Calculated properties

Within DFT (r2SCAN), Ba2Sr2Ti3GeO12 in R-3m is found to have a density of 5.52 g/cm³, an energy above competing phases of 51 meV/atom and a cohesive energy of 6.14 eV/atom. CeCu3Ru4O12 in Im-3 was studied in r2SCAN+U, where its density equals 7.42 g/cm³, its energy above competing phases equals 44 meV/atom and its states at Fermi level equals 0.49 per eV per atom.